First-principles data

Crystal, Symmetry, Functional, Result
Al2GeGa5, P3m1, DFT-PBEsol, unit cell volume 175.6 Å³; number of formula units Z 1
orthorhombic Rb2ClF·2H2O, Pmm2, r2SCAN+rVV10, unit cell volume (10 atoms) 170.0 Å³
SrRuO3, Pnma, DFT-PBEsol, conventional cell volume 237.2 Å³; number of atoms in the cell 20
hexagonal Zn6Rh4Sr, P-6m2, DFT-PBEsol, unit-cell volume (11 atoms) 176.4 Å³; volume per atom 16.04 Å³
rhombohedral Sn3TeSe5, R3, DFT (LDA), unit cell volume (hexagonal axes) 693.3 Å³; number of atoms in the cell 27
tetragonal TlFr4F5, I4, DFT-r2SCAN, cell volume 554.2 Å³; number of atoms in the cell 20
tetragonal Li8Pd, I4/mmm, BEEF-vdW, conventional cell volume (18 atoms) 309.7 Å³; volume per atom 17.21 Å³
trigonal Cd2RaSb2, P-3m1, DFT-r2SCAN, conventional cell volume 170.5 Å³; number of atoms in the cell 5
trigonal Al3PAsSb, P3m1, N12, unit-cell volume 279.9 Å³; number of formula units Z 2
1T-PtS2, P-3m1, PET-MAD-S 1.6+D3(BJ) (machine-learned potential), volume of the conventional unit cell (Z = 1) 55.57 Å³
tetragonal PdNiPt4Cr2, I4/mmm, r2SCAN+rVV10, unit cell volume 225.0 Å³; number of atoms in the cell 16; volume per atom 14.06 Å³
MoIr3Al2, P4/mmm, DFT (LDA), unit-cell volume (6 atoms) 81.07 Å³